Calculated properties

PBE predicts that δ′-Ti2N [I4_1/amd, No. 141] has a cell volume of 152.7 Å³, a number of atoms in the cell of 12 and a volume per atom of 12.73 Å³.
PBE gives L12 TiZn3 [Pm-3m] a unit cell volume (Z = 1) of 60.46 Å³.